First-principles data

1. Y<sub>2</sub>Ir<sub>3</sub>Cu [R-3m]: DFT-PBEsol volume of the conventional unit cell (hexagonal axes) 306.4 Å³, number of atoms in the cell 18
2. Au<sub>2</sub>HgSiS<sub>3</sub>Se [Cm]: DFT-PBEsol unit cell volume (16 atoms) 355.1 Å³
3. magnesium cobaltite [Fd-3m]: MACE-MPA-0 (machine-learned potential) cell volume V (Z = 8) 559.9 Å³
4. IrTl<sub>2</sub>SbO<sub>8</sub> [Cmmm]: DFT-PBEsol (remark: doubtful) cell volume 313.8 Å³, number of formula units Z 2
5. SrCdSn<sub>2</sub>O<sub>6</sub> [C2/m]: hybrid DFT (HSE06) unit-cell volume (20 atoms) 317.8 Å³
6. Ag<sub>6</sub>CdGe [P4/mmm]: r2SCAN+SOC volume of the unit cell (8 atoms) 140.7 Å³
7. LaRu4Ge6 [I-42m]: DFT (r2SCAN) unit cell volume (Z = 2) 390.7 Å³
8. TiPtSi2 [Pmn21]: DFT-PBE cell volume (Z = 2) 124.1 Å³
9. discandium carbide [P-3m1]: hybrid DFT (HSE06) volume of the conventional unit cell 54.08 Å³, number of formula units Z 1, volume per atom 18.03 Å³
10. Mg<sub>2</sub>HfZrN<sub>4</sub> [P2/m]: DFT (r2SCAN) volume of the conventional unit cell 90.25 Å³, number of formula units Z 1
11. RbSrRhF6 [F-43m]: DFT-PBEsol volume of the unit cell (36 atoms) 519.3 Å³, volume per atom 14.42 Å³
12. cerium monosilicide [Pnma]: vdW-DF3-opt2 unit cell volume (Z = 4) 183.4 Å³
13. MnRh<sub>14</sub>Ir [P4/mmm]: DFT (r2SCAN) unit cell volume (16 atoms) 220.0 Å³
14. YMgLaAg [F-43m]: DFT (r2SCAN) unit cell volume (16 atoms) 443.6 Å³, volume per atom 27.73 Å³
15. AgMg<sub>2</sub>GaS<sub>4</sub> [I-42m]: DFT (r2SCAN) unit cell volume (16 atoms) 353.8 Å³
16. Sr6YGa(BO3)6 [R-3]: r2SCANh volume of the unit cell (hexagonal axes, 96 atoms) 1170 Å³